Simulation summary

SnVPtS6 [Cm] by PBEsol+DMFT => Sommerfeld coefficient γ 44.181 mJ/(mol K²)
NbRuCoIr [F-43m] by PBEsol+DMFT => Sommerfeld coefficient γ 29.136 mJ/(mol K²)
Sr2Pd6AlSi [C2/m] by r²SCAN => energy above the ground-state hull 90 meV/atom, cohesive energy 4.33 eV atom⁻¹, density of states at the Fermi energy 0.32 per eV per atom, γ_band 7.5 mJ/(mol K²), density 7.04 g/cm3
IrGeP [Pmn2_1] by r²SCAN => lattice vibrational entropy at 50 K 4.5 J/(mol K), lattice vibrational entropy at 100 K 20.4 J/(mol K), lattice vibrational entropy at 200 K 53.1 J/(mol K), lattice vibrational entropy at 298 K 77.7 J/(mol K), lattice vibrational entropy at 600 K 126.6 J/(mol K), lattice vibrational entropy at 1000 K 164.1 J/(mol K)
Hf4Ru3Co [Pmmm], (001) biaxial strain, ε = -1% by PBEsol+DMFT => Sommerfeld coefficient γ 17.256 mJ/(mol K²)
MoF5 [Pbcm] by r2SCAN+U+rVV10 => constant-volume heat capacity at 50 K 36.0 J/(mol K), constant-volume heat capacity at 100 K 69.0 J/(mol K), constant-volume heat capacity at 200 K 102.0 J/(mol K), constant-volume heat capacity at 298 K 119.4 J/(mol K), constant-volume heat capacity at 600 K 139.8 J/(mol K), constant-volume heat capacity at 1000 K 145.8 J/(mol K)
BaPtSi3 [I4mm] by Eliashberg theory (on r2SCAN's linear response, with PBEsol's spin-orbit correction) => electronic heat capacity coefficient calculated with r2SCAN, after any correction for spin-orbit interaction 6.00 mJ/(mol K²), anisotropic Migdal–Eliashberg critical temperature Tc (r²SCAN, SOC-corrected where applicable) 2.3 K, electron-phonon mass enhancement parameter λ 0.53, isotropic Migdal–Eliashberg critical temperature 2.0 K, relative spread of the superconducting gap over the Fermi surface (r2SCAN, with any SOC correction) 46 %, defect-free London length λL calculated with r2SCAN, including the spin-orbit correction if any 55 nm; vs measured: Sommerfeld coefficient 5.7 mJ/(mol K²) (BaNiSn3 type, heat capacity), electron–phonon coupling constant 0.5 (BaNiSn3 type, by McMillan's formula, assuming mu* = 0.13), superconducting temperature 2.25 K (BaNiSn3 type)
Rh2VGa [P4/mmm] by r²SCAN => energy above the ground-state hull 27 meV/atom, cohesive energy 5.19 eV atom⁻¹, density of states at the Fermi energy 0.44 per eV per atom, γ_band 4.16 mJ/(mol K²), density 10 g/cm3